Calculated properties

At the r2SCAN+rVV10 level, HfTl2Br2Cl4 (C2/m) shows a first-neighbor distance r(Hf–Cl) of 2.44 Å, a first-neighbor distance r(Hf–Br) of 2.62 Å and a first-neighbor distance r(Tl–Br) of 3.37 Å.
At the r2SCAN level, PtMgSm (P-62m) shows a first-neighbor distance r(Mg–Pt) of 2.73 Å and a first-neighbor distance r(Sm–Pt) of 3.04 Å.
At the r2SCAN level, Co2Sc3Si7 (Cmmm) shows a first-neighbor distance r(Co–Si) of 2.18 Å and a first-neighbor distance r(Sc–Si) of 2.74 Å.
According to r2SCAN, In2Pt2Sr (P21/m) has a first-neighbor distance r(Pt–In) of 2.67 Å and a first-neighbor distance r(Sr–Pt) of 3.10 Å.
According to r2SCAN, Ru5MnSc2Si2 (P4/mbm) has a first-neighbor distance r(Ru–Si) of 2.34 Å, a first-neighbor distance r(Mn–Ru) of 2.61 Å and a first-neighbor distance r(Sc–Si) of 2.71 Å.
According to r2SCAN+U, RuCoBiSrO6 (Pc) has a first-neighbor distance r(Ru–O) of 1.92 Å, a first-neighbor distance r(Co–O) of 2.05 Å, a first-neighbor distance r(Bi–O) of 2.27 Å and a first-neighbor distance r(Sr–O) of 2.49 Å.
According to r2SCAN, Ir2Ba3O7 (I4/mmm) has a first-neighbor distance r(Ir–O) of 2.01 Å and a first-neighbor distance r(Ba–O) of 2.69 Å.
At the r2SCAN+U level, Ba4LaMn3O12 (R-3m) shows a first-neighbor distance r(Mn–O) of 1.81 Å, a first-neighbor distance r(La–O) of 2.33 Å and a first-neighbor distance r(Ba–O) of 2.74 Å.